First-principles data

rhombohedral LuCsO$_{2}$ (space group R3, rhombohedral) by hybrid DFT (HSE06) -> computed E$_{gap}$ 4.04 eV